Computed values

SrGa₄ [I4/mmm, tetragonal] by r2SCAN+rVV10 → unit cell volume (10 atoms) 206.2 Å³
FeCo₂Ni [R-3m, rhombohedral] by EAM (force field) → unit cell volume (hexagonal axes, Z = 3) 133.8 Å³
Ir4PdPt3 [I4/mmm] by HSEsol → unit cell volume (Z = 2) 226.9 Å³, volume per atom 14.18 Å³
Ta₃B [P2/m, monoclinic] by DFT (r2SCAN) → unit cell volume (80 atoms) 1172 Å³, volume per atom 14.65 Å³
TiPdAl [P6₃/mmc, hexagonal] by MACE-MPA-0 (machine-learned potential) → unit cell volume 92.39 Å³, number of formula units Z 2, volume per atom 15.40 Å³
Mn₄FeGe [C2/m, monoclinic] by DFT (r2SCAN) → unit cell volume 161.5 Å³, number of atoms in the cell 12
BaAuP [P2₁3, cubic] by r2SCAN+rVV10 → unit cell volume 305.6 Å³, number of formula units Z 4
ZrZnCoAl [F-43m] by vdW-DF2 → unit cell volume (Z = 4) 254.7 Å³
SrCaBr2 [R-3m] by DFT (r2SCAN) → unit cell volume (hexagonal axes) 484.4 Å³, number of atoms in the cell 12
Mg₃InN₃ [P6₃/mmc, hexagonal] by PET-OMat-S (machine-learned potential) → unit cell volume (14 atoms) 209.8 Å³, volume per atom 14.99 Å³
SrCoSb [P6₃/mmc, hexagonal] by DFT (r2SCAN) (remark: doubtful: the run may have ended in a false, metastable or unconverged electronic or spin state) → unit cell volume (6 atoms) 150.7 Å³
LiNbO₃ [C2/c, monoclinic] by DFT (r2SCAN) → unit cell volume (40 atoms) 480.5 Å³
BaFe₉Ge₂ [I4₁/amd, tetragonal] by DFT (PBE) → unit cell volume (48 atoms) 688.8 Å³, volume per atom 14.35 Å³
NaNbO3 [P4mm] by hybrid DFT (HSE06) → unit cell volume 61.88 Å³, number of formula units Z 1
WTiS₂Se₂ [Cm, monoclinic] by PBE+D3(BJ) → unit cell volume (12 atoms) 226.7 Å³
Y₄Sb₃Te [Pm-3m, cubic] by r2SCAN+rVV10 → unit cell volume 234.7 Å³, number of formula units Z 1
C12H12N8NiO [P-1] by r2SCAN+rVV10 → unit cell volume 705.8 Å³, number of atoms in the cell 68
Hg5ZnSe5Te [Pmm2] by DFT (r2SCAN) → unit cell volume 353.2 Å³, number of formula units Z 1, volume per atom 29.43 Å³
La₂TaNb₃Ru₆ [I4mm, tetragonal] by DFT (r2SCAN) → unit cell volume 433.9 Å³, number of formula units Z 2, volume per atom 18.08 Å³
bcc W by rev-vdW-DF2 → unit cell volume (2 atoms) 31.86 Å³
1T-PtS₂ [P-3m1, trigonal] by r2SCAN+D3(BJ) → unit cell volume 55.60 Å³, number of atoms in the cell 3
ZnVB4C16N16 [P-3m1] by r2SCAN+rVV10 → unit cell volume (38 atoms) 560.1 Å³
AlBNAs [P-6m2, hexagonal] by optB88-vdW → unit cell volume (Z = 1) 64.81 Å³
ThCr2Si2-type BaPd₂As₂ [I4/mmm, tetragonal] by PET-OMat-S (machine-learned potential) → unit cell volume 216.3 Å³, number of atoms in the cell 10